Mn<sub>7</sub>Sn (Fm-3m, cubic) by PBEsol (remark: doubtful; another spin order may be lower) -> magnetic moment per formula unit 7.97 μB
PdTe<sub>6</sub>Ti<sub>3</sub> (R-3, rhombohedral) by r2SCAN -> magnetic moment per formula unit 0.00 μB
PbBi2TiO6 (P21) by r2SCAN -> magnetic moment per formula unit 0.00 μB
orthorhombic stannous tungstate by r2SCAN -> magnetic moment per formula unit 0.00 μB
eulytite (bismuth orthosilicate) by r2SCAN -> magnetic moment per formula unit 0.00 μB
Cu<sub>2</sub>O<sub>4</sub>Sc (I4<sub>1</sub>/a, tetragonal) by PBEsol (remark: other calculations of this phase find no net moment) -> magnetic moment per formula unit 0.80 μB
BiMo<sub>2</sub>O<sub>8</sub>Tl (Pccm, orthorhombic) by r2SCAN -> magnetic moment per formula unit 0.00 μB
silver chromium diselenide (AgCrSe<sub>2</sub>) (R-3m, rhombohedral) by r2SCAN+rVV10 -> magnetic moment per formula unit 0.00 μB
Cu4MoO5 (Cm) by r2SCAN -> magnetic moment per formula unit 0.00 μB
thortveitite-type magnesium pyroarsenate by r2SCAN+rVV10 -> magnetic moment per formula unit 0.00 μB
PuSn (Fm-3m, cubic) by r2SCAN (remark: not the ground state) -> magnetic moment per formula unit 5.41 μB
PtRu<sub>8</sub>W (Amm2, orthorhombic) by r2SCAN -> magnetic moment per formula unit 0.00 μB